Mg2Pb (magnesium plumbide) [Fm-3m] by revPBE → single-crystal elastic constant C33 56.8 GPa, single-crystal elastic constant C44 24.8 GPa, single-crystal elastic constant C66 24.8 GPa [measured: C44 = 30.9 GPa]
CdKSe4SnTl [I222], in the unit cell of KTlCdSnTe4 by sX-LDA → computed minimum vertical band gap 2.468 eV
ordered Ga0.8Al0.2P0.8As0.2 [I-4m2] by HSE06 → heat of formation -0.54 eV/atom
CSbSc3 [Cmmm] by r²SCAN → L* 67, CIELAB red-green coordinate a* 3, CIE b* -2, chroma (C*ab) 4